- V5Fe in No. 65: SevenNet-0 (machine-learned potential) unit cell volume (Z = 2) 155.0 Å³
- MnPd8 in I4/mmm: HSE06 unit cell volume 269.9 Å³, number of formula units Z 2, volume per atom 15.00 Å³
- Nb3Ir in Pm-3n: r2SCAN unit cell volume 136.5 Å³, number of formula units Z 2
- Cu2Mo2O7 in No. 2: SevenNet-0 (machine-learned potential) unit cell volume 283.4 Å³, number of atoms in the cell 22, volume per atom 12.88 Å³
- AgGaSiSe4 in No. 82: PBEsol unit cell volume (Z = 2) 332.7 Å³, volume per atom 23.77 Å³
- RhPt2Pd in No. 123: HSE06 unit cell volume (4 atoms) 58.58 Å³
- Ba7Sr16MgFe16N32 in No. 1: r2SCAN unit cell volume 1346 Å³, number of formula units Z 1
- YSc4AlN6 in No. 12: r2SCAN+D3(BJ) unit cell volume 273.7 Å³, number of atoms in the cell 24
- CuTa2S4 in No. 26: r2SCAN+rVV10 unit cell volume (14 atoms) 250.3 Å³
- YNi4PSe4 in P3m1: r2SCAN+rVV10 unit cell volume 180.9 Å³, number of formula units Z 1
- Ni3PtCu12 in No. 229: EAM (force field) unit cell volume 369.8 Å³, number of formula units Z 2, volume per atom 11.56 Å³
- KNa2Au3Sb2 in R-3m: HSE06 unit cell volume (hexagonal axes) 649.4 Å³, number of atoms in the cell 24, volume per atom 27.06 Å³
- Mg5Zn2O7 in No. 12: PBEsol unit cell volume (Z = 2) 264.8 Å³
- TaZr3 in No. 25: PBEsol unit cell volume (4 atoms) 83.77 Å³
- ordered MoSi0.5Ge1.5 in No. 8: r2SCAN unit cell volume 175.4 Å³, number of atoms in the cell 12
- Ni(NO3)2 in No. 88: r2SCAN+U unit cell volume (Z = 8) 988.6 Å³
- Ba2MnTeO6 in No. 225: r2SCAN unit cell volume (40 atoms) 554.8 Å³
- RuPtNi2Al2 in No. 99: PBEsol unit cell volume (6 atoms) 75.24 Å³
- BaRh2Si2 in I4/mmm: r2SCAN unit cell volume (Z = 2) 206.2 Å³
- YGaH6 in No. 225: PBEsol unit cell volume 452.2 Å³, number of formula units Z 4
- Ga3AlSbAs3 in Cm: AM05 unit cell volume 395.5 Å³, number of atoms in the cell 16
- Hf4Zr2CoBi2 in Amm2: PBEsol unit cell volume 377.3 Å³, number of formula units Z 2
- CrPt3 in P63/mmc: r2SCAN (remark: doubtful) unit cell volume (Z = 2) 119.8 Å³
- Fe2As in No. 129: r2SCAN unit cell volume 83.88 Å³, number of formula units Z 2, volume per atom 13.98 Å³
- CaLuReO6 in No. 3: r2SCAN unit cell volume (Z = 1) 137.8 Å³
- BaSrCuScO3Te in No. 129: HSE06+D3 unit cell volume (Z = 2) 275.7 Å³
- Au2SnSb in No. 123: r2SCAN unit cell volume 92.49 Å³, number of formula units Z 1, volume per atom 23.12 Å³
- Na2ScSbS4 in No. 10: SG4 unit cell volume 167.7 Å³, number of atoms in the cell 8
- ZnHgH3F in No. 38: PBE+D3(BJ) unit cell volume (12 atoms) 148.7 Å³
- NaRbBi2Se4 in No. 5: PBEsol unit cell volume 497.6 Å³, number of formula units Z 2, volume per atom 31.10 Å³
- LaAu2ZnGa in No. 22: r2SCAN+SOC unit cell volume 417.3 Å³, number of formula units Z 4, volume per atom 20.86 Å³
- Ba2Sr6RhPd in No. 225: r2SCAN unit cell volume 1823 Å³, number of formula units Z 4